Simulation summary

trigonal Au2Mg6Rh (P-3m1, No. 164) was studied in DFT-r2SCAN, where its ΔE_hull equals 84 meV/atom, its cohesive energy (E_coh) equals 2.91 eV atom⁻¹, its DOS(EF) equals 0.33 per eV per atom, its unrenormalized Sommerfeld coefficient γ0 equals 7.11 mJ/(mol K²), its theoretical density equals 6.65 g cm⁻³ and its formation energy with SOC equals -0.409 eV atom⁻¹.
orthorhombic Fe3MnP2 (Pmc21, No. 26) was studied in DFT-r2SCAN, where its ΔE_hull equals 27 meV/atom, its cohesive energy (E_coh) equals 4.40 eV atom⁻¹, its DOS(EF) equals 0.55 per eV per atom, its unrenormalized Sommerfeld coefficient γ0 equals 7.74 mJ/(mol K²) and its theoretical density equals 6.95 g cm⁻³.
Co2O (Pnnm) (on the lattice of Co2N) was studied in PBEsol+DMFT, where its γel equals 39.84 mJ/(mol K²).
Within r²SCAN+U, rhombohedral Ce6NbO12 (R-3, No. 148) is found to have a DOS(EF) of 0.94 per eV per atom, an unrenormalized Sommerfeld coefficient γ0 of 42.0 mJ/(mol K²) and a theoretical density of 6.45 g cm⁻³.
Ca4RhSn8 (Pmm2) was studied in DFT-r2SCAN, where its ΔE_hull equals 104 meV/atom, its cohesive energy (E_coh) equals 3.56 eV atom⁻¹, its DOS(EF) equals 0.50 per eV per atom, its unrenormalized Sommerfeld coefficient γ0 equals 15.3 mJ/(mol K²), its theoretical density equals 5.81 g cm⁻³ and its formation energy with SOC equals -0.490 eV atom⁻¹.
Ca6InGa (I4/mmm) was studied in DFT-r2SCAN, where its ΔE_hull equals 84 meV/atom, its cohesive energy (E_coh) equals 2.49 eV atom⁻¹, its DOS(EF) equals 0.80 per eV per atom, its unrenormalized Sommerfeld coefficient γ0 equals 15.12 mJ/(mol K²) and its theoretical density equals 2.55 g cm⁻³.
Within r²SCAN+rVV10, melt-quenched amorphous 41.7La2O3-33.3HfO2-13.3Y2O3-11.7Ta2O5 (mol%) (remark: a learned potential made the glass) is found to have a S_vib(300 K) of 2.85 k_B per atom and an E_ZPE of 57.6 meV/atom.
tetragonal ordered Zr0.25Ti0.75N (I4/mmm, No. 139) was studied in PBEsol+DMFT, where its γel equals 2.504 mJ/(mol K²).
Within DFT-r2SCAN, orthorhombic Ag3CuLa2 (Pmm2, No. 25) is found to have a ΔE_hull of 21 meV/atom, a cohesive energy (E_coh) of 3.65 eV atom⁻¹, a DOS(EF) of 0.67 per eV per atom, an unrenormalized Sommerfeld coefficient γ0 of 9.48 mJ/(mol K²) and a theoretical density of 7.71 g cm⁻³.
monoclinic AsBa2GaGe (P21/m, No. 11) was studied in r²SCAN+rVV10, where its ΔE_hull equals 87 meV/atom, its cohesive energy (E_coh) equals 3.79 eV atom⁻¹, its DOS(EF) equals 0.02 per eV per atom, its unrenormalized Sommerfeld coefficient γ0 equals 0.30 mJ/(mol K²) and its theoretical density equals 4.93 g cm⁻³.
Within DFT-r2SCAN, tetragonal ordered Ta0.5Nb0.5W3 (P4/mmm, No. 123) is found to have a ΔE_hull of 3 meV/atom, a cohesive energy (E_coh) of 7.85 eV atom⁻¹, a DOS(EF) of 0.39 per eV per atom, an unrenormalized Sommerfeld coefficient γ0 of 3.64 mJ/(mol K²), a theoretical density of 17.52 g cm⁻³ and a formation energy with SOC of -0.071 eV atom⁻¹.
CdI2-type Se2Zr was studied in r²SCAN+rVV10, where its isochoric heat capacity CV at T = 50 K equals 24.6 J/(mol K), its isochoric heat capacity CV at T = 100 K equals 51.3 J/(mol K), its isochoric heat capacity CV at T = 200 K equals 67.2 J/(mol K), its isochoric heat capacity CV at T = 298 K equals 71.4 J/(mol K), its isochoric heat capacity CV at T = 600 K equals 73.8 J/(mol K) and its isochoric heat capacity CV at T = 1000 K equals 74.4 J/(mol K).
Within DFT-r2SCAN, orthorhombic Ge2NiY (Cmcm, No. 63) is found to have an isochoric heat capacity CV at T = 50 K of 28.4 J/(mol K), an isochoric heat capacity CV at T = 100 K of 64.0 J/(mol K), an isochoric heat capacity CV at T = 200 K of 87.6 J/(mol K), an isochoric heat capacity CV at T = 298 K of 94.0 J/(mol K), an isochoric heat capacity CV at T = 600 K of 98.4 J/(mol K) and an isochoric heat capacity CV at T = 1000 K of 99.2 J/(mol K).
Within DFT-r2SCAN, Fe4Ni4Rh5 (I4/m) is found to have a ΔE_hull of 79 meV/atom, a cohesive energy (E_coh) of 5.04 eV atom⁻¹, a DOS(EF) of 0.63 per eV per atom, an unrenormalized Sommerfeld coefficient γ0 of 19.2 mJ/(mol K²) and a theoretical density of 9.91 g cm⁻³.
Within r²SCAN+U, triclinic Ba2Fe3O8 (P-1, No. 2) is found to have an isochoric heat capacity CV at T = 50 K of 51 J/(mol K), an isochoric heat capacity CV at T = 100 K of 114 J/(mol K), an isochoric heat capacity CV at T = 200 K of 207 J/(mol K), an isochoric heat capacity CV at T = 298 K of 256 J/(mol K), an isochoric heat capacity CV at T = 600 K of 303 J/(mol K) and an isochoric heat capacity CV at T = 1000 K of 316 J/(mol K).
monoclinic AuO (C2/c, No. 15) was studied in DFT-r2SCAN, where its vib. entropy (50 K) equals 8.0 J/(mol K), its vib. entropy (100 K) equals 20.0 J/(mol K), its vib. entropy (200 K) equals 39.0 J/(mol K), its vib. entropy (298 K) equals 53.6 J/(mol K), its vib. entropy (600 K) equals 84.4 J/(mol K) and its vib. entropy (1000 K) equals 108.8 J/(mol K).